Simulation summary

* SrTiSi2O7 in Cmcm: GW (G0W0 from HSE06) theoretical bandgap energy 7.34 eV
* ScAg₆Si₂ in P4/mmm, tetragonal: DFT-r2SCAN lightness (L*) 78, colour parameter a* 2, b* value -2, C* 3
* ZnBeSe₂ in Pna2₁, orthorhombic: DFT-r2SCAN rms atomic displacement of zinc per Cartesian direction at 0 K 0.047 Å, rms atomic displacement of beryllium per Cartesian direction at 0 K 0.069 Å, rms atomic displacement of selenium per Cartesian direction at 0 K 0.040 Å
* 2H-MoS2 in P63/mmc, W on Mo's site next to a vacancy of Mo: DFT-HSE06 (remark: another spin is within 0.1 eV) net spin moment at charge 0 0 Bohr magnetons, net spin moment at charge -1 1 Bohr magnetons, net spin moment at charge -2 2 Bohr magnetons
* Heusler Co2NbAl in Fm-3m: DFT-r2SCAN unscreened intraband plasma energy 3.04 eV, position of the lowest plasmon resonance 16.78 eV, total solar absorptance of an opaque surface 49 %, visible light transmission (VLT) through a 10 nm film 13 %, average interband ε₂ between 800 and 2500 nm 15
* Sr2CuF8 in C2/m: AM05+U maximum local spin moment 0.671 Bohr magnetons
* La11V12O36 in P1: r2SCAN+U net spin moment 0.00 μB/atom
* Sc₃HfIrPt₃BiSb₃ in R3m, rhombohedral: DFT-PBEsol net spin moment 0.00 μB/atom